Calculated properties

TlAlI4 (P2_1/c) / HSEsol / E_form: -0.78 eV atom⁻¹
SbCl5·H2O (P1) / optB86b-vdW / E_form: -0.82 eV atom⁻¹
RbKLiAlF6 (F-43m) / GGA-PBE / E_form: -3.17 eV atom⁻¹
Rh3Zn2Ge (Cmmm) / r²SCAN / E_form: -0.56 eV atom⁻¹
OsCu2Be3 (P4/mmm) / r²SCAN / E_form: -0.09 eV atom⁻¹
BaMoS4 (I4_1/a) / r²SCAN / E_form: -1.19 eV atom⁻¹
calcium cyanamide (R-3m) / HSE06 / E_form: -0.90 eV atom⁻¹ [experimental value: formation enthalpy = -0.9084 eV/atom (F5_1, 298 K)]
La2(CN2)NCl (Cmmm) / r²SCAN / E_form: -1.60 eV atom⁻¹
CsZr2Se4 (P2_1/m) / r2SCAN+rVV10 / E_form: -1.66 eV atom⁻¹
LaY3S4 (Pm-3m) / PET-OMAD-S (machine-learned potential) / E_form: -2.10 eV atom⁻¹
BeScBr (P-3m1) / r2SCAN+rVV10 / E_form: -0.96 eV atom⁻¹
Sr4TeO3 (Pm-3m) / LDA / E_form: -2.14 eV atom⁻¹
Ac2CoTiO6 (C2/m) / r2SCAN+U / E_form: -3.25 eV atom⁻¹
Li3Ag9Au4Te8 (R3) / r2SCAN+rVV10 / E_form: -0.27 eV atom⁻¹
TiNb2CN2 (P-6m2) / r²SCAN / E_form: -1.06 eV atom⁻¹
TcBe2 (Fd-3m) / r²SCAN / E_form: -0.41 eV atom⁻¹